DFT results

Ta7Mo in Pmmm by DFT (r2SCAN) -> real dielectric function ε_1(633 nm) -2.3, absorptive part ε_2 of the complex permittivity for 633 nm light 12
MgCd3Te4 in Amm2, (001) surface, ending in half a plane of Cd over 2 Te by r2SCAN+rVV10 -> mean surface energy γ 0.46 J/m^2, mean direction-averaged surface stress (tensile positive) 0.0 N/m
Mn2Ti (10-11) surface in No. 194, terminated by half a plane of Mn, with TiMn beneath by DFT (r2SCAN) -> work function Φ 3.6 eV
LiSbSe2 (021) surface in No. 8 by DFT (r2SCAN) -> surface energy σ 0.2 J/m^2
C14H16AlNS2 in No. 2 by r2SCAN+rVV10 shifted to the HSE06 gap -> long-wavelength limit of the optical refractive index n_∞ 1.86, high-frequency dielectric constant 3.46, refractive index at 589 nm 1.95, birefringence Δn at long wavelengths 0.475, optical birefringence at 589 nm 0.604, Abbe no. 11
Zr2Cu2Au in P4/mbm by DFT (r2SCAN) -> enthalpy of formation -0.3 eV/atom
NbHf2C2N in No. 107 by DFT (LDA) (remark: doubtful: it includes the strain energy of another functional's geometry) -> enthalpy of formation -1.4 eV/atom
Pd4HfLu3 in No. 8, +0.8% uniaxial strain along [001] by DFT-PBEsol -> volume 20 Å³/atom
Ba5Zn2B4O12F2 in No. 15, holes in the valence band by HSE06+SOC (remark: The holes are so heavy that they may hop rather than move in bands, which the calculation assumes) -> thermopower S with 1e+18 carriers/cm³ at 900 K 807 μV K⁻¹, thermopower S with 1e+19 carriers/cm³ at 900 K 609 μV K⁻¹, thermopower S with 1e+20 carriers/cm³ at 900 K 411 μV K⁻¹, thermopower S with 1e+21 carriers/cm³ at 900 K 219 μV K⁻¹
KF(100) on CdCN2(01-12) by r2SCAN+rVV10 with HSE06 band edges -> valence band discontinuity ΔE_v (positive if higher in the film) -2.96 eV, conduction band discontinuity ΔE_c (positive if higher in the film) 1.84 eV
neodymium dihydroxychloride in No. 11, electron carriers by r2SCAN+SOC -> thermopower S with 1e+18 carriers/cm³ at 900 K -650 μV K⁻¹, thermopower S with 1e+19 carriers/cm³ at 900 K -452 μV K⁻¹, thermopower S with 1e+20 carriers/cm³ at 900 K -261 μV K⁻¹, thermopower S with 1e+21 carriers/cm³ at 900 K -108 μV K⁻¹
ReZnSr2O6 in No. 14 by DFT (r2SCAN) -> 3d orbital population per Zn atom (occupied states) 9.9, occupied Zn 3d band center relative to the valence band maximum -6.34 eV, 5d orbital population per Re atom (occupied states) 4.1, occupied Re 5d band center relative to the valence band maximum -6.32 eV, 2p orbital population per O atom (occupied states) 5.1, occupied O 2p band center relative to the valence band maximum -4.54 eV
CrSCl in Pmmn by hybrid DFT (HSE06) -> computed lowest direct bandgap 1.88 eV
Ag3Y2Ca in No. 123 by DFT (r2SCAN) -> unscreened intraband plasma energy 4.85 eV, lowest principal unscreened plasma frequency 4.41 eV, lowest plasmon energy ħω_pl 11.20 eV, localized surface plasmon resonance quality factor −ε_1/ε_2 at 633 nm 0.88, solar absorptivity of the opaque material 36 %, light transmittance τ_v of a 10 nm layer 56 %
NpUMn2O8 in No. 65 by r2SCAN+U -> E_hull 15 meV per atom, theoretical density 7.61 g/cm^3
C5FeS5 in No. 15, at 6 GPa by rev-vdW-DF2 -> electron effective mass m* 4.66 m_0